Computed values

Calculations on conduction-band electrons in Al₂SrO₄ (Ama2) with r2SCAN + spin-orbit coupling yield a Seebeck coefficient at 900 K (doping 1e+18 per cm³) of -537 μV/K, a Seebeck coefficient at 900 K (doping 1e+19 per cm³) of -340 μV/K and a Seebeck coefficient at 900 K (doping 1e+20 per cm³) of -158 μV/K.

With r2SCAN + spin-orbit coupling, we obtain for holes in Ba2YAg5S6 (C2/m) a Seebeck coefficient at 900 K (doping 1e+18 per cm³) of 683 μV/K, a Seebeck coefficient at 900 K (doping 1e+19 per cm³) of 485 μV/K, a Seebeck coefficient at 900 K (doping 1e+20 per cm³) of 292 μV/K and a Seebeck coefficient at 900 K (doping 1e+21 per cm³) of 134 μV/K.

Calculations on electrons in BaCaMgAs2 (Cmc21) with r2SCAN + spin-orbit coupling (remark: The undoped crystal's own electrons and holes change the coefficient by 10 μV/K or more up to 10¹⁸ per cm³ at 900 K, and the second set's often at heavier doping and lower temperature too. Those values hang on the gap, and on giving electrons and holes the same relaxation time. r2SCAN usually makes a gap too narrow. HSE06 gives these bands a gap of 1.19 eV) yield a Seebeck coefficient at 900 K (doping 1e+18 per cm³) of -545 μV/K, a Seebeck coefficient at 900 K (doping 1e+19 per cm³) of -365 μV/K, a Seebeck coefficient at 900 K (doping 1e+20 per cm³) of -189 μV/K and a Seebeck coefficient at 900 K (doping 1e+21 per cm³) of -89 μV/K.

With r2SCAN + spin-orbit coupling, we obtain for conduction-band electrons in Pd₂GeO₆ (C2/m) a Seebeck coefficient at 900 K (doping 1e+18 per cm³) of -724 μV/K, a Seebeck coefficient at 900 K (doping 1e+19 per cm³) of -527 μV/K, a Seebeck coefficient at 900 K (doping 1e+20 per cm³) of -335 μV/K and a Seebeck coefficient at 900 K (doping 1e+21 per cm³) of -174 μV/K.

Calculations on conduction-band electrons in C₁₂H₂₄MgO₂ (P1̄) with HSE06 + spin-orbit coupling yield a Seebeck coefficient at 900 K (doping 1e+18 per cm³) of -756 μV/K, a Seebeck coefficient at 900 K (doping 1e+19 per cm³) of -558 μV/K, a Seebeck coefficient at 900 K (doping 1e+20 per cm³) of -360 μV/K and a Seebeck coefficient at 900 K (doping 1e+21 per cm³) of -161 μV/K.

Calculations on free holes in SnLa₃O₆ (Cmc2₁) with HSE06 + spin-orbit coupling yield a Seebeck coefficient at 900 K (doping 1e+18 per cm³) of 2 μV/K, a Seebeck coefficient at 900 K (doping 1e+19 per cm³) of 2 μV/K, a Seebeck coefficient at 900 K (doping 1e+20 per cm³) of 3 μV/K and a Seebeck coefficient at 900 K (doping 1e+21 per cm³) of -1 μV/K.

With HSE06 + spin-orbit coupling, we obtain for holes in Sr2Mg(BO3)2 (R-3m) a Seebeck coefficient at 900 K (doping 1e+18 per cm³) of 697 μV/K, a Seebeck coefficient at 900 K (doping 1e+19 per cm³) of 499 μV/K, a Seebeck coefficient at 900 K (doping 1e+20 per cm³) of 304 μV/K and a Seebeck coefficient at 900 K (doping 1e+21 per cm³) of 132 μV/K.

Calculations on holes in alpha-Na2PtO3 (C2/c) with r2SCAN + spin-orbit coupling yield a Seebeck coefficient at 900 K (doping 1e+18 per cm³) of 826 μV/K, a Seebeck coefficient at 900 K (doping 1e+19 per cm³) of 628 μV/K, a Seebeck coefficient at 900 K (doping 1e+20 per cm³) of 430 μV/K and a Seebeck coefficient at 900 K (doping 1e+21 per cm³) of 230 μV/K.

Calculations on conduction-band electrons in isokite (CaMgPO₄F) with HSE06 + spin-orbit coupling yield a Seebeck coefficient at 900 K (doping 1e+18 per cm³) of -547 μV/K, a Seebeck coefficient at 900 K (doping 1e+19 per cm³) of -350 μV/K and a Seebeck coefficient at 900 K (doping 1e+20 per cm³) of -166 μV/K.

Calculations on electrons in AgIn2AsS2 (I-4m2) with r2SCAN + spin-orbit coupling (remark: The undoped crystal's own electrons and holes change the coefficient by 10 μV/K or more up to 10¹⁸ per cm³ at 600 K and up to 10¹⁹ at 900 K, and the second set's often at heavier doping and lower temperature too. Those values hang on the gap, and on giving electrons and holes the same relaxation time. r2SCAN usually makes a gap too narrow. HSE06 gives these bands a gap of 0.77 eV) yield a Seebeck coefficient at 900 K (doping 1e+18 per cm³) of -124 μV/K and a Seebeck coefficient at 900 K (doping 1e+19 per cm³) of -139 μV/K.

Calculations on electrons in YAgS2 (P3m1) with HSE06 + spin-orbit coupling yield a Seebeck coefficient at 900 K (doping 1e+18 per cm³) of -776 μV/K, a Seebeck coefficient at 900 K (doping 1e+19 per cm³) of -577 μV/K, a Seebeck coefficient at 900 K (doping 1e+20 per cm³) of -380 μV/K and a Seebeck coefficient at 900 K (doping 1e+21 per cm³) of -192 μV/K.

With r2SCAN + spin-orbit coupling, we obtain for holes in Sr5Sn2P6 (Pbam) (remark: The undoped crystal's own electrons and holes change the coefficient by 10 μV/K or more up to 10¹⁸ per cm³ at 600 K and up to 10¹⁹ at 900 K, and the second set's often at heavier doping and lower temperature too. Those values hang on the gap, and on giving electrons and holes the same relaxation time. r2SCAN usually makes a gap too narrow. HSE06 gives these bands a gap of 1.02 eV) a Seebeck coefficient at 900 K (doping 1e+19 per cm³) of 417 μV/K, a Seebeck coefficient at 900 K (doping 1e+20 per cm³) of 266 μV/K and a Seebeck coefficient at 900 K (doping 1e+21 per cm³) of 87 μV/K.